{"compound": "L12 NaPb3", "system": "(100) surface, outermost layer 2 Pb, subsurface NaPb and, on the other side, outermost layer NaPb, subsurface 2 Pb", "method": "DFT-r2SCAN", "surface energy γ̄ (mean of top and bottom surfaces) [J m-2]": 0.34, "mean direction-averaged surface stress (tensile positive) [N/m]": 1.4}
{"compound": "CaGa2S4", "space_group": "Fddd", "system": "(001) surface, ending in half a plane of Ca over S, Ga2S2, S and Ca", "method": "DFT-r2SCAN", "surface energy γ̄ (mean of top and bottom surfaces) [J m-2]": 0.53, "occupied surface-state level above the bulk VBM [eV]": 0.33, "mean direction-averaged surface stress (tensile positive) [N/m]": -0.4}